{"formula": "La₂Pd₄AuSn₃", "sg": "P4̄m2, tetragonal", "xc": "r²SCAN", "PDOS(EF) of lanthanum 5d orbitals per eV per atom of La": 0.90, "PDOS(EF) of lanthanum 4f orbitals per eV per atom of La": 0.10, "PDOS(EF) of palladium 4d orbitals per eV per atom of Pd": 0.29, "PDOS(EF) of gold 5d orbitals per eV per atom of Au": 0.14, "PDOS(EF) of tin 5s orbitals per eV per atom of Sn": 0.052, "PDOS(EF) of tin 5p orbitals per eV per atom of Sn": 0.67}